Computed values

* CoTeO4 (P-42_1m, no. 113): r2SCAN+rVV10 density 6.33 g/cm³, cohesive energy 4.33 eV/atom, states at Fermi level 0.156 per eV per atom
* FeNi5 (C2/m): r²SCAN density 9.02 g/cm³, energy above competing phases 30 meV/atom, cohesive energy 4.71 eV/atom, states at Fermi level 0.80 per eV per atom
* HfTiSi (I4/mmm): PBEsol density 8.44 g/cm³, states at Fermi level 0.90 per eV per atom
* Ni2Ag3O4 (P6_3/mmc, no. 194): r²SCAN density 8.03 g/cm³, energy above competing phases 23 meV/atom, cohesive energy 3.95 eV/atom, states at Fermi level 0.43 per eV per atom
* CsTaB2O6 (Cm): r²SCAN density 4.89 g/cm³, energy above competing phases -19 meV/atom, cohesive energy 6.60 eV/atom
* NaCdSbS4 (I-4): r²SCAN density 3.42 g/cm³, energy above competing phases 86 meV/atom, cohesive energy 2.96 eV/atom
* MnLiNaTe2 (P3m1, no. 156): r²SCAN density 4.15 g/cm³, energy above competing phases -8 meV/atom, cohesive energy 3.05 eV/atom
* YHoO2Br2 (P4/n, no. 85): r2SCAN+rVV10 density 5.69 g/cm³
* Te2Br (Cmmm, no. 65): rev-vdW-DF2 density 4.52 g/cm³, states at Fermi level 0.313 per eV per atom; vs lab value: Te2Br (Pnma): density 5.61 g/cm³ (single crystal, observed density, direct density measurement)
* UCs2O4 (I4/mmm, no. 139): r²SCAN density 6.50 g/cm³, energy above competing phases -107 meV/atom, cohesive energy 5.44 eV/atom; vs lab value: density 6.57 g/cm³ (ceramic, 298 K, theoretical density from X-ray lattice parameters, hot-pressed sample, powder XRD)
* PtRb2CsGe4 (Pmmn, no. 59): r2SCAN+rVV10 density 5.07 g/cm³, energy above competing phases 40 meV/atom, cohesive energy 3.41 eV/atom, states at Fermi level 0.21 per eV per atom
* BPS4 (I-4): r²SCAN density 2.46 g/cm³, energy above competing phases 16 meV/atom, cohesive energy 3.91 eV/atom; vs lab value: BPS4 (α, orthorhombic, I222): density 1.98 g/cm³ (experimental, not X-ray)
* Hf2Hg (I4/mmm): r2SCAN+rVV10 density 14.53 g/cm³, cohesive energy 4.90 eV/atom, states at Fermi level 0.70 per eV per atom
* Ni4Y4H (P1, no. 1), no spin: r²SCAN density 6.01 g/cm³, cohesive energy 4.55 eV/atom, states at Fermi level 0.573 per eV per atom
* Pb3Zr5Te (P6_3/mcm, no. 193): PBEsol density 9.86 g/cm³, states at Fermi level 0.34 per eV per atom
* MnLiAs (P4/nmm, no. 129): r2SCAN+rVV10 density 4.43 g/cm³, cohesive energy 3.41 eV/atom; vs lab value: density 4.02 g/cm³ (LiMnP type, measured density)